AlSb/Hg₀.₁₈₇₅Zn₀.₈₁₂₅Te heterojunction grown on AlSb(110) | HSE06+SOC | hole barrier from the first layer into the second: 0.211 eV | calculated first layer's gap: 1.543 eV | calculated second layer's gap: 1.444 eV
SrCa₃Pt₂Pd (R3m, rhombohedral), R3m atomic arrangement with 50% mixed pairs | HISS | density of states within about 0.4 eV of the Fermi level: 0.265 states/eV per atom
MgPdAl (Pbcm, orthorhombic) | r²SCAN | electrons per atom (filled shells, Pd 4d): 9.5 | band centre from the Fermi level (filled shells, Pd 4d): -3.75 eV | electrons per atom (filled shells, Al 3p): 2.7 | band centre from the Fermi level (filled shells, Al 3p): -3.37 eV
Zr₉Mo₄B (101̄0) (P6₃/mmc, hexagonal), outermost layer 2 Zr, subsurface 2 Zr and B | r²SCAN | work function: 3.4 eV
SrLa₃MgAlO₈ (Amm2, orthorhombic) | r²SCAN | electrons per atom (filled shells, O 2p): 5.0 | band centre from the valence band top (filled shells, O 2p): -1.69 eV
Ti₄AlSnN₂ (P6̄m2, hexagonal) | r²SCAN | mean interband ε2 from 800 to 2500 nm: 33
Au₆SnSb₂ (Fdd2, orthorhombic) | r²SCAN | volume: 22 Å³/atom
LaBiRu₂O₇ (Imma, orthorhombic) | r²SCAN | elastic constant (C11): 300 GPa | elastic constant (C12): 122 GPa | elastic constant (C13): 146 GPa | elastic constant (C22): 315 GPa | elastic constant (C23): 134 GPa | elastic constant (C33): 294 GPa
V2SnO6 (P-31m), spins alternating (0001) planes | HSE | largest spin moment on one atom: 0.973 μB
HgCdSe₂ (Pmn2₁, orthorhombic) | r2SCAN+rVV10 shifted to the HSE06 gap | refractive index at long wavelengths: 2.88 | electronic permittivity: 8.31 | refractive index at 589 nm: 2.80 | birefringence at long wavelengths: 0.068 | birefringence at 589 nm: 0.034 | onset of direct absorption at 1 per μm: 0.69 eV
CaSnRuO₆ (P3̄1c, trigonal) | r²SCAN | magnetisation: 0.20 T | spin polarisation at Fermi level: 100 %
RbNaZrO3 (C2/c) | r2SCAN+SOC | valence spin splitting: 0.00 meV | valence spin splitting coefficient α: 0.00 eV Å | conduction spin splitting: 0.00 meV | conduction spin splitting coefficient α: 0.00 eV Å
CoAuCu (P3m1) | MACE-MPA-0 (machine-learned potential) | lowest optical phonon at the zone centre (negative if imaginary): 67.69 cm⁻¹
Pb2BiIn3S8 (C2/m) | HSE | calculated least direct gap: 1.33 eV
Sc₂SbSe (P4/mmm, tetragonal) | HSE | density of states within about 0.2 eV of the Fermi level: 0.353 states/eV per atom | mean Fermi velocity: 6.813 10⁵ m/s | shear modulus (Hill average): 49.00 GPa | Young's modulus (Hill average): 121.9 GPa | elastic constant C11: 138.4 GPa | elastic constant C12: 71.56 GPa
K₈As₂Se (Immm, orthorhombic) | r2SCAN+rVV10 shifted to the HSE06 gap | refractive index at long wavelengths: 2.31 | electronic permittivity: 5.35 | refractive index at 589 nm: 2.61 | birefringence at long wavelengths: 0.046 | birefringence at 589 nm: 0.332 | onset of direct absorption at 1 per μm: 1.28 eV